r2SCAN meta-GGA gives Ga3IrSc3Si2 [P-62m] a Drude plasma energy ħΩ_p of 2.94 eV, a vF,rms of 4.85 ×10⁵ m/s, a bulk resistivity × electron mean free path of 28.9 ×10⁻¹⁶ Ω m², a lowest Drude plasma frequency of 2.87 eV, a highest plasma frequency ωp in any direction of 3.06 eV and an electrical resistivity times electron mean free path (ρ·λ) for transport along the best axis of 21.9 ×10⁻¹⁶ Ω m².
r2SCAN meta-GGA predicts that Sn4Co [Ccce] has a Drude plasma energy ħΩ_p of 3.80 eV, a vF,rms of 5.78 ×10⁵ m/s, a bulk resistivity × electron mean free path of 21.2 ×10⁻¹⁶ Ω m², a lowest Drude plasma frequency of 3.57 eV, a highest plasma frequency ωp in any direction of 3.98 eV and an electrical resistivity times electron mean free path (ρ·λ) for transport along the best axis of 19.7 ×10⁻¹⁶ Ω m².
r2SCAN meta-GGA gives In6LaSr5 [Cmmm] a Drude plasma energy ħΩ_p of 3.99 eV, a vF,rms of 5.99 ×10⁵ m/s, a bulk resistivity × electron mean free path of 19.8 ×10⁻¹⁶ Ω m², a lowest Drude plasma frequency of 3.62 eV, a highest plasma frequency ωp in any direction of 4.39 eV and an electrical resistivity times electron mean free path (ρ·λ) for transport along the best axis of 17.2 ×10⁻¹⁶ Ω m².
r2SCAN meta-GGA predicts that ZnGe12Si16P3 [P1] has a Drude plasma energy ħΩ_p of 1.55 eV, a vF,rms of 3.56 ×10⁵ m/s, a bulk resistivity × electron mean free path of 78.8 ×10⁻¹⁶ Ω m², a lowest Drude plasma frequency of 0.92 eV, a highest plasma frequency ωp in any direction of 2.28 eV and an electrical resistivity times electron mean free path (ρ·λ) for transport along the best axis of 40.3 ×10⁻¹⁶ Ω m².
r2SCAN meta-GGA predicts that Sn2Ir2RhMgY3 [Amm2] has a Drude plasma energy ħΩ_p of 3.13 eV, a vF,rms of 4.05 ×10⁵ m/s, a bulk resistivity × electron mean free path of 21.9 ×10⁻¹⁶ Ω m², a lowest Drude plasma frequency of 1.93 eV, a highest plasma frequency ωp in any direction of 4.49 eV and an electrical resistivity times electron mean free path (ρ·λ) for transport along the best axis of 10.9 ×10⁻¹⁶ Ω m².
r2SCAN meta-GGA gives Au2AgY4 [R-3m] a Drude plasma energy ħΩ_p of 2.75 eV, a vF,rms of 2.99 ×10⁵ m/s, a bulk resistivity × electron mean free path of 20.7 ×10⁻¹⁶ Ω m², a lowest Drude plasma frequency of 2.32 eV, a highest plasma frequency ωp in any direction of 2.95 eV and an electrical resistivity times electron mean free path (ρ·λ) for transport along the best axis of 18.4 ×10⁻¹⁶ Ω m².
r2SCAN meta-GGA predicts that Ru4Bi3YO14 [R-3m] has a Drude plasma energy ħΩ_p of 1.55 eV, a vF,rms of 2.09 ×10⁵ m/s, a bulk resistivity × electron mean free path of 46.1 ×10⁻¹⁶ Ω m², a lowest Drude plasma frequency of 1.52 eV, a highest plasma frequency ωp in any direction of 1.62 eV and an electrical resistivity times electron mean free path (ρ·λ) for transport along the best axis of 43.4 ×10⁻¹⁶ Ω m².
r2SCAN meta-GGA predicts that CoY2LaSr [P4/mmm] has a Drude plasma energy ħΩ_p of 1.99 eV, a vF,rms of 2.56 ×10⁵ m/s, a bulk resistivity × electron mean free path of 35.0 ×10⁻¹⁶ Ω m², a lowest Drude plasma frequency of 1.87 eV, a highest plasma frequency ωp in any direction of 2.05 eV and an electrical resistivity times electron mean free path (ρ·λ) for transport along the best axis of 33.8 ×10⁻¹⁶ Ω m².